First-principles data

formula	space group	case	method	remark	result	experiment
tetragonal Si3Ge (112) [diamond structure (110)] on top of rhombohedral KLaO2 (10-14)	-	-	r²SCAN+rVV10 with HSE06 band edges	-	valence offset (film less substrate) 2.56 eV; conduction offset (film less substrate) -1.75 eV	-
monoclinic NbNi2Pd	P2_1/m, no. 11	-	r2SCAN	-	energy of formation -0.3 eV per atom	-
tetragonal Ba2YMn3O8	P4/mmm, no. 123	-	r2SCAN	-	bulk modulus 148 GPa	-
trigonal CsCu3O2	P-3m1, no. 164	-	TASK	-	calculated excess of the least direct gap over the band gap in TASK 0.05 eV	-
tetragonal Pd(BF4)F	P4/n, no. 85	-	HSE06	-	electronic permittivity 2.46; refractive index 1.57; birefringence 0.269; reflectance below the gap 0.049; electronic polarisability 6.85 Å³ per formula unit	-
GaAl3P2NAs	Pm	-	HSE06	-	highest zone-centre vibration of the computed cell 621.4 cm⁻¹; energy of mixing from GaAl3N3As and GaAl3P3As in the Pm structure 114.7 meV/atom	-
monoclinic Ba5Co4MnO14	P2_1, no. 4	-	r²SCAN+U	-	site moments (Mn) -2.53 μB	-
hexagonal KSn2	P6_3/mmc, no. 194	-	r2SCAN	metallic, and in good metals electrons carry most of the heat	electronic thermal conductivity by Wiedemann Franz at 300 K 18 W/(m K); bulk over shear modulus 1.84; longitudinal sound speed 3.25 km/s; transverse sound speed 1.82 km/s; mean sound speed 2.03 km/s; Debye temperature 192 K; minimum lattice thermal conductivity 0.39 W/(m K)	-
tetragonal Pt2CuAl	P4/mmm, no. 123	-	r2SCAN	-	resistivity at 300 K (a) 12 μΩ cm; resistivity at 300 K (c) 9.1 μΩ cm	-
monoclinic Ga2O3	-	(Al_Ga + V_Ga) complex	HSE06	Al_Ga–v_Ga(+1) can rearrange into a lower defect; Al_Ga–v_Ga can rearrange into a lower defect; shallow levels aren't counted	highest stable charge 1 e	-
pyrochlore La2Hf2O7	Fd-3m, no. 227	-	HSE06	-	calculated least direct gap 5.98 eV; calculated band gap with spin-orbit coupling 5.90 eV	La2Hf2O7 (pyrochlore, Fd-3m): optical gap = 5.55 eV (film, indirect, annealed at 950 C, transmittance Tauc plot)
tetragonal HfCuSn2	P4/nmm, no. 129	-	r2SCAN	-	energy of formation -0.2 eV per atom	-